Calculated properties

r2SCAN+rVV10 predicts that the (103) surface of ordered Mg0.5Zn0.5S (I-42d, No. 122) has a surface energy of 0.9 J/m2.

r²SCAN predicts that Zn12CuPd3 (P4/mmm, No. 123) has a permittivity at 633 nm (ε1) of -12 and a permittivity at 633 nm (ε2) of 13.